{"compound": "Cr2La3N6", "space_group": "I4/mmm, #139", "method": "r2SCAN", "minimum chromium–nitrogen bond distance d_min [Å]": 1.84, "minimum lanthanum–nitrogen bond distance d_min [Å]": 2.53}
{"compound": "AlCu", "space_group": "Pm-3m, #221", "system": "+2.4% biaxial strain in the (001) plane, other dimensions held", "method": "PBEsol", "remark": "doubtful", "energy difference ΔE with respect to the unstrained lattice [meV per atom]": 9.606}
{"compound": "ZnCu2SiTe2S2", "space_group": "C2, #5", "system": "sulfur vacancy defect", "method": "r2SCAN with HSE06 band edges", "zero-phonon line energy E_ZPL for capture of a hole by the defect with charge -1 [eV]": 1.10, "dFC (hole capture, initial charge state -1) [eV]": 0.16, "average phonon energy for hole capture in charge state -1 [meV]": 21, "classical barrier ΔEb for non-radiative hole capture in the -1 charge state [eV]": 1.40, "vertical emission energy for radiative hole capture by the -1 state [eV]": 0.94, "full width at half maximum of the emission band at 300 K for hole capture at charge -1 [eV]": 0.22}
{"compound": "SnZrHfSe6", "space_group": "P312, #149", "method": "r2SCAN+rVV10", "B0 [GPa]": 32}
{"compound": "Ca2Ag2Sn", "space_group": "C2/c", "method": "r2SCAN", "shear modulus μ [GPa]": 20.1, "modulus of elasticity [GPa]": 53.4, "Poisson's ratio ν": 0.33, "ρ [g/cm3]": 5.57, "bulk modulus −V(∂P/∂V) [GPa]": 50.8, "universal elastic anisotropy (AU)": 1.1}
{"compound": "Pd8Se", "space_group": "P-62m, #189", "method": "r2SCAN", "ρ [g/cm3]": 11.2}
{"compound": "CuPdCa2N2", "space_group": "Pmmm, #47", "method": "HSE06", "DOS within ~0.2 eV of EF [states/eV per atom]": 0.188}
{"compound": "orthorhombic CrVO4", "space_group": "Cmcm", "method": "r2SCAN+U", "lowest optical phonon frequency [cm^-1]": 168}
{"compound": "Mo2NbTa", "space_group": "Cmm2, #35", "method": "OFR2", "remark": "doubtful: it includes the strain energy of another functional's geometry", "heat of formation [eV per atom]": -0.06}
{"compound": "TlNbOBr4", "space_group": "C2", "method": "r2SCAN+rVV10", "ρ [g/cm3]": 5.55, "ΔE vs. competing phases [meV per atom]": -24, "energy of cohesion [eV per atom]": 3.97}
{"compound": "Ca0.25Ce0.75Rh2", "space_group": "Fd-3m, #227", "system": "randomly substituted solid solution", "method": "r2SCAN", "average NN distance d(Ca–Ca) [Å]": 3.17, "average Ca–Ce nearest-neighbor distance [Å]": 3.26, "average Ca–Rh nearest-neighbor distance [Å]": 3.14, "average NN distance d(Ce–Ce) [Å]": 3.28, "average Ce–Rh nearest-neighbor distance [Å]": 3.12}
{"compound": "Rh4Zr3P4", "space_group": "Immm, #71", "method": "r2SCAN", "plasma frequency ωp [eV]": 2.05, "root mean square (RMS) electron velocity on the Fermi surface [×10⁵ m/s]": 2.41, "resistivity–mean free path product (ρλ) [×10⁻¹⁶ Ω m²]": 32.4, "lowest Drude plasma frequency [eV]": 1.32, "maximum plasma frequency [eV]": 2.40, "product of resistivity and electron mean free path along the most favourable axis [×10⁻¹⁶ Ω m²]": 23.0}
{"compound": "La8CoRh3", "space_group": "R-3m", "method": "r2SCAN", "net spin moment [μB/atom]": 0.13}
{"compound": "Ba5Te4Se", "space_group": "Immm, #71", "method": "r2SCAN+rVV10", "shear modulus μ [GPa]": 19.4, "modulus of elasticity [GPa]": 48.9, "Poisson's ratio ν": 0.26, "ρ [g/cm3]": 5.08, "bulk modulus −V(∂P/∂V) [GPa]": 33.6, "universal elastic anisotropy (AU)": 1.5}
{"compound": "SbAs2Se6", "space_group": "C2/c, #15", "system": "(13-1) surface", "method": "r2SCAN", "γ_surf [J m-2]": 0.08}
{"compound": "InAlMn", "space_group": "Imma, #74", "method": "HSE06", "remark": "not the ground state", "computed Eg [eV]": 0.00}